[hybrid DFT (HSE06)] orthorhombic InCaBr₃ (space group Cmcm): calculated least direct gap = 4.03 eV, calculated band gap with spin-orbit coupling = 3.71 eV